DFT-r2SCAN gives CuBeCr<sub>4</sub>S<sub>8</sub> (copper beryllium chromium sulfide) (F-43m) a permittivity at 633 nm (ε1) of 11 and a permittivity at 633 nm (ε2) of 4.9.
DFT-r2SCAN gives a Co₃Cu₂Ho(101̄1) slab (P6/mmm) (outermost layer half a plane of Co, subsurface Cu) (remark: 4f moments left out) a moment within spheres of topmost atoms (Co) of 1.96 μB.
DFT-r2SCAN gives Ba<sub>2</sub>CaUO<sub>6</sub> (barium calcium uranium oxide) (P2<sub>1</sub>/c) a distance to the next valence band of 0.00 eV.
Stillinger-Weber (force field) gives ordered Cd<sub>0.125</sub>Hg<sub>0.125</sub>Zn<sub>0.75</sub>Se (P3m1) (remark: without LO-TO splitting) a top optical phonon of 331 cm⁻¹.
DFT-r2SCAN predicts that HfZrFeSi<sub>2</sub> (hafnium zirconium iron silicide) (C2/m) has a sizes of spin moments (with spin-orbit coupling, Fe) of 1.75 μB.
DFT-r2SCAN gives barium tellurite (BaTeO<sub>3</sub>) (P2<sub>1</sub>/m) a static permittivity of 13.1. Measurements on BaTeO3 (phase not stated) find a static permittivity of 10 (ceramic, microwave frequency).
DFT-PBEsol gives a Hg<sub>Cd</sub> center in YbCdGe (ytterbium cadmium germanide) (P31m) (1 of 9 replaced) a substitution energy of -0.03 eV.
r²SCAN+rVV10 gives Y<sub>6</sub>SbSe<sub>5</sub> (C2/m) a bulk modulus of 82 GPa.
DFT-PBEsol predicts that Co<sub>5</sub>AgCu intermetallic (I4mm) has a density of states within about 0.2 eV of the Fermi level of 1.098 states/eV per atom, a spin polarisation near the Fermi level of -72.70 % and a largest spin moment on one atom of 1.709 μB.
DFT-r2SCAN gives CaYCo<sub>2</sub>Si<sub>4</sub> (calcium yttrium cobalt silicide) (Amm2) a resistivity times mean free path along worst axis of 34.3 ×10⁻¹⁶ Ω m².
r²SCAN+rVV10 predicts that C<sub>14</sub>H<sub>32</sub>CaN<sub>10</sub>O<sub>16</sub> (P-1) has an electrons per atom (filled shells, H 1s) of 0.5 and a band centre from the valence band top (filled shells, H 1s) of -6.89 eV.
DFT-r2SCAN predicts that PrPS (Pnma) (evaluated at temperature T = 300 K) has a cubic forces at classical thermal displacements percent of harmonic of 17, a four phonon percent of heat carrying phonons scattering of 4 and a tunnelling percent of conductivity of 3.